First-principles data

HSE06 + SOC gives ZrTi2Ni2Pd2As4 (space group Pm) a undoped Seebeck coefficient with scattering by density of states (300 K) of 2 μV/K, a undoped Seebeck coefficient with scattering by density of states (600 K) of 4 μV/K and a undoped Seebeck coefficient with scattering by density of states (900 K) of 13 μV/K.